First-principles data

## Mg2CrAu [C2/m]
r²SCAN results
unit cell volume: 1705 Å³
number of atoms in the cell: 96

## Ba4O5H2 [P-3m1]
r²SCAN results
unit cell volume (Z = 1): 202.6 Å³

## YFeSi2 [Cmcm]
r²SCAN results
volume of the unit cell: 268.2 Å³
number of formula units Z: 4
volume per atom: 16.76 Å³

## KGeP [P-43m]
r²SCAN results
unit cell volume: 319.9 Å³
number of formula units Z: 4
volume per atom: 26.66 Å³

## L12 PbPt3 [Pm-3m]
r²SCAN results
volume of the conventional unit cell: 68.60 Å³
number of atoms in the cell: 4
volume per atom: 17.15 Å³

## rock salt LiBr [Fm-3m]
MACE-MPA-0 (a learned potential that was trained on PBE), at its own relaxed structure and not DFT's results
cell volume (8 atoms): 168.7 Å³
volume per atom: 21.09 Å³

## Cu2IrHg [P4/mmm]
r²SCAN results
unit cell volume (Z = 1): 57.03 Å³

## orthorhombic perovskite PbSrO3
HSE results
volume of the conventional unit cell: 291.2 Å³
number of formula units Z: 4

## NiIr2Se4 (nickel iridium selenide) [Fd-3m]
r²SCAN results
unit cell volume (56 atoms): 1063 Å³

## Mg2ZrCu [I4/mmm]
PET-OMat-S (machine-learned potential) results
unit cell volume: 308.0 Å³
number of atoms in the cell: 16

## LiBeSb [F-43m]
r2SCAN+rVV10 results
unit cell volume: 201.7 Å³
number of atoms in the cell: 12

## Hf8O15 [P1]
r²SCAN results
unit cell volume (Z = 1): 275.1 Å³

## Fe2Ti2O7 (iron titanium oxide) [C2/m]
HSE results
unit-cell volume: 267.7 Å³
number of formula units Z: 2

## As2TeSeS [P1]
r2SCAN+D4 results
volume of the unit cell (5 atoms): 143.7 Å³

## Sc-Ru-Ag compound Sc2RuAg2 [I4/mmm]
GGA-PBEsol results
unit cell volume (10 atoms): 172.1 Å³

## TiGeSi4N8 [F-43m]
GFN1-xTB (tight binding) results
unit cell volume: 522.5 Å³
number of formula units Z: 4